formula; symmetry; case; method; result
VCoB3; Cmcm, orthorhombic; spin-orbit: if heavy; r2SCAN with the coupling to phonons; Sommerfeld coefficient γ in r2SCAN, with any correction for spin-orbit coupling 4.96 mJ/(mol K²)
Ca2Ag5; Ibam, orthorhombic; -; r2SCAN with the coupling to phonons; Sommerfeld coefficient γ in r2SCAN, with any correction for spin-orbit coupling 8.32 mJ/(mol K²)
Sc2TiN3; C2/m, monoclinic; spin-orbit: if heavy; r2SCAN with the coupling to phonons; Sommerfeld coefficient γ in r2SCAN, with any correction for spin-orbit coupling 4.51 mJ/(mol K²)
TiGe2; P6222; spin-orbit: if heavy; r2SCAN with the coupling to phonons; Sommerfeld coefficient γ in r2SCAN, with any correction for spin-orbit coupling 4.14 mJ/(mol K²)
Ac4Ir2I; R-3m, rhombohedral; -; Eliashberg theory (on r2SCAN's linear response, with PBEsol's spin-orbit correction); "Sommerfeld coefficient γ in r2SCAN, with any correction for spin-orbit coupling 13.32 mJ/(mol K²); superconducting temperature by anisotropic Eliashberg theory in r2SCAN, with any correction for spin-orbit coupling 0.0 K; electron-phonon coupling λ in r2SCAN, with any correction for spin-orbit coupling 0.33; superconducting temperature by isotropic Eliashberg theory in r2SCAN, with any correction for spin-orbit coupling 0.0 K; product of λ and the phonons' mean square energy 24.3 meV²; logarithmic mean energy of the phonons that couple in r2SCAN, with any correction for spin-orbit coupling 7.6 meV"
Y2Rh3Cu; R-3m; spin-orbit: if heavy; r2SCAN with the coupling to phonons; Sommerfeld coefficient γ in r2SCAN, with any correction for spin-orbit coupling 14.66 mJ/(mol K²)
Ti3NbN4; I4/mmm, tetragonal; spin-orbit: if heavy; r2SCAN with the coupling to phonons; Sommerfeld coefficient γ in r2SCAN, with any correction for spin-orbit coupling 17.57 mJ/(mol K²)
Th3Cd2C; Cmmm, orthorhombic; -; Eliashberg theory (on r2SCAN's linear response, with PBEsol's spin-orbit correction); "Sommerfeld coefficient γ in r2SCAN, with any correction for spin-orbit coupling 12.03 mJ/(mol K²); superconducting temperature by anisotropic Eliashberg theory in r2SCAN, with any correction for spin-orbit coupling 1.1 K; electron-phonon coupling λ 0.56; superconducting temperature by isotropic Eliashberg theory 1.1 K; spread of the superconducting gap over the Fermi surface in r2SCAN, with any correction for spin-orbit coupling 46 %; London penetration depth without defects in r2SCAN, with any correction for spin-orbit coupling 77 nm"
Y2ZnS; Cmcm, orthorhombic; -; r2SCAN with the coupling to phonons; Sommerfeld coefficient γ in r2SCAN, with any correction for spin-orbit coupling 8.30 mJ/(mol K²)